PBE+D3(BJ) predicts that NbMoSe4 (No. 187) has a conventional cell volume (Z = 1) of 122.0 Å³.
r2SCAN meta-GGA predicts that CoB (Pnma) has a conventional cell volume of 60.43 Å³, a number of formula units Z of 4 and a volume per atom of 7.553 Å³.
r2SCAN+D4 gives La2Te3 (No. 167) a conventional cell volume (hexagonal axes, 60 atoms) of 2072 Å³.
r2SCAN+rVV10 gives AlAs (Pbca) a conventional cell volume (Z = 8) of 380.6 Å³.